r²SCAN+rVV10 predicts that BaSnNbN3 (Pna21) has a unit-cell volume (24 atoms) of 457.0 Å³. HSE06 gives BaMg2F6 (Fm-3m, cubic) a unit-cell volume (36 atoms) of 505.1 Å³ and a volume per atom of 14.03 Å³. r2SCAN predicts that CaZnO2 (I41/amd, tetragonal) has a unit-cell volume (16 atoms) of 190.4 Å³. PW91 predicts that GaAlP2 (P-4m2, tetragonal) has a unit-cell volume of 83.47 Å³ and a number of atoms in the cell of 4. PBEsol predicts that cubic PbHfO3 (Pm-3m) has a unit-cell volume (5 atoms) of 69.28 Å³. PET-OMat-S (machine-learned potential) gives Ga3Al (Pm-3m, cubic) a unit-cell volume of 72.85 Å³ and a number of formula units Z of 1. r2SCAN predicts that BaPdPuS3 (P21/m, monoclinic) has a unit-cell volume (Z = 2) of 283.1 Å³ and a volume per atom of 23.59 Å³. rev-vdW-DF2 predicts that In3AlP2As2 (Pm, monoclinic) has a unit-cell volume of 211.0 Å³ and a number of atoms in the cell of 8.